* TiNbS4 in C2/m, #12: r2SCAN+rVV10 color coordinate L* 68, CIELAB a* -2, CIE b* 19, chroma C* 19
* Y3Mg3Pt2Ga in P-62m, #189: DFT-r2SCAN Im ε_inter at ħω = 3 eV 9.4, Im ε_inter at ħω = 5 eV 6.6
* pyrite-type magnesium ditelluride in Pa-3, #205, 300 K: r2SCAN+rVV10 phonon thermal conductivity 4.4 W m⁻¹ K⁻¹, isotopically pure lattice thermal conductivity 4.9 W m⁻¹ K⁻¹, polycrystalline lattice thermal conductivity (100 nm grain size) 3.1 W m⁻¹ K⁻¹, phonon thermal diffusivity 3.2 mm²/s, volumetric heat capacity at constant volume 1.36 MJ/(m³ K), mode-heat-capacity-weighted average anharmonic linewidth as a percentage of frequency 1.4
* WMo3Se8 in P-6m2, #187: DFT-r2SCAN (remark: signs depend on the cell's orientation) SHG coefficient d22 -6.00 pm/V
* Sc5Mg4Zn in P4/mmm: DFT-r2SCAN average Bader volume of Sc 17.1 Å^3, average Bader volume of Mg 26.6 Å^3, average Bader volume of Zn 30.9 Å^3
* alluaudite-type NaCu4(AsO4)3: r2SCAN+U electric field gradient V_zz at Na -0.70 ×10²¹ V/m², quadrupole asymmetry parameter for sodium 0.81, abs(C_Q) for Na 1.76 MHz, highest-frequency Na NQR line 0.970 MHz
* LaCu5Au7 in Imm2: DFT-r2SCAN average Bader volume of La 19.5 Å^3, average Bader volume of Cu 11.8 Å^3, average Bader volume of Au 19.5 Å^3
* Y2Co3Ru3B4 in P2/m: DFT-r2SCAN net spin moment 0.1 Bohr magnetons per atom